First-principles data

| crystal | case | functional | distance between the outermost atomic planes [angstrom] | average outward relaxation of the first-neighbor shell around the defect [angstrom] | maximum host-atom displacement Δr_max [angstrom] |
|---|---|---|---|---|---|
| NbSe2I2 | neutral Nb vacancy in a sheet, 30-atom cell | r2SCAN | 4.489 | 0.066 | 0.509 |